Computed values

formula, space group, functional, result
tin silicide SnSi₇, "Pmm2, no. 25", MACE-MPA-0 (machine-learned potential), cell volume 177.1 Å³; number of formula units Z 1; volume per atom 22.14 Å³
TaSiC₂, "R3m, no. 160", r2SCAN, "cell volume (hexagonal axes, Z = 3) 147.4 Å³; volume per atom 12.28 Å³"
WMoS3Te, P3m1, LDA, conventional cell volume 111.6 Å³; number of formula units Z 1; volume per atom 18.60 Å³
zirconium aluminum carbide Zr₃AlC, "Pm3̄m, no. 221", SCAN+rVV10, unit cell volume (5 atoms) 91.65 Å³
PbTi₃ intermetallic, "P6₃/mmc, no. 194", SevenNet-l3i5 (machine-learned potential), cell volume V 149.3 Å³; number of formula units Z 2; volume per atom 18.67 Å³
Y6Pt2C, C2/m, HSE06, volume of the unit cell 444.6 Å³; number of formula units Z 2
B2 TiRu, -, r2SCAN, unit cell volume (2 atoms) 28.82 Å³; volume per atom 14.41 Å³
LuMn6Pb6, P6/mmm, PBE, volume of the conventional unit cell 269.1 Å³; number of formula units Z 1
InGa₃PSb₃, "P3m1, no. 156", r2SCAN+rVV10, volume of the conventional unit cell 222.3 Å³; number of formula units Z 1; volume per atom 27.78 Å³
Mn₂Ni₂GeSb, "I4̄2d, no. 122", r2SCAN, unit cell volume (Z = 4) 378.2 Å³
zinc tungsten molybdenum nitride Zn₁₇W₁₈MoN₃₆, "P3̄m1, no. 164", r2SCAN, conventional cell volume 712.1 Å³; number of atoms in the cell 72; volume per atom 9.890 Å³
TiMoSiGe, "Pmm2, no. 25", HSE06, unit cell volume (8 atoms) 121.6 Å³
zirconium molybdenum antimonide Zr₅MoSb₂, "I4/mcm, no. 140", PBEsol, unit cell volume (32 atoms) 677.8 Å³
B₄AlP₄As, "Imm2, no. 44", GFN1-xTB (tight binding), conventional cell volume 276.0 Å³; number of formula units Z 2
HgTe, P3221, r2SCAN, unit cell volume (6 atoms) 196.7 Å³
cobalt nickel silicide CoNi₅Si₆, "Pmm2, no. 25", PET-OMat-S (machine-learned potential), unit cell volume (Z = 1) 138.3 Å³
ZnGeN₂, "P3m1, no. 156", HSE06, conventional cell volume (Z = 1) 40.68 Å³
Ag4Ti2SeSTe4, Cm, HSE06, unit cell volume (24 atoms) 695.4 Å³
LaSO, "Cmce, no. 64", PBEsol, cell volume 452.3 Å³; number of atoms in the cell 24; volume per atom 18.85 Å³
calcium zirconium oxide CaZrO₃, "R3c, no. 161", r2SCAN, volume of the conventional unit cell (hexagonal axes) 397.5 Å³; number of formula units Z 6
Nb₂BS₂, "R3̄m, no. 166", PBE, "unit-cell volume (hexagonal axes, Z = 3) 249.1 Å³"
gallium aluminum indium selenide Ga₂AlInSe₆, "Cm, no. 8", r2SCAN, unit cell volume 500.0 Å³; number of atoms in the cell 20
potassium neodymium fluoride KNdF₄, "Pnma, no. 62", r2SCAN0, cell volume V (24 atoms) 357.4 Å³
Ta₃W₂Mo₄ intermetallic, "P3̄m1, no. 164", MACE-MPA-0 (machine-learned potential), unit-cell volume 148.5 Å³; number of atoms in the cell 9
Zn₄S₂SeTe, "P1, no. 1", PET-OMat-S (machine-learned potential), volume of the unit cell 185.6 Å³; number of formula units Z 1
In₃AsSe₃, "Cm, no. 8", r2SCAN+rVV10, unit cell volume 408.5 Å³; number of formula units Z 2
AgMn(SO₄)₂, "C2/m, no. 12", r2SCAN+U, conventional cell volume 301.0 Å³; number of formula units Z 2
BaCaP, P4/nmm, PBEsol+D3(BJ), unit-cell volume (Z = 2) 162.6 Å³; volume per atom 27.10 Å³
Cu2SiS2Se, Imm2, r2SCAN, volume of the unit cell 222.4 Å³; number of atoms in the cell 12; volume per atom 18.53 Å³
TiRe₂S₄Se₂, "P3m1, no. 156", rev-vdW-DF2, unit cell volume (Z = 1) 179.1 Å³; volume per atom 19.90 Å³
rubidium lanthanum zinc sulfide Rb₂La₂ZnS₅, "P3m1, no. 156", r2SCAN+rVV10, volume of the unit cell 281.4 Å³; number of formula units Z 1; volume per atom 28.14 Å³
magnesium zinc selenide Mg₃ZnSe₄, "Pm, no. 6", HSEsol, cell volume 199.8 Å³; number of formula units Z 1